Calculated properties

r2SCAN gives Er2EuS4 (#62) a maximum atomic-sphere spin moment excluding Er 4f moments of 6.84 Bohr magnetons and a ΔE (lowest non-altermagnetic order minus lowest altermagnetic order) of -0.4 meV per magnetic atom.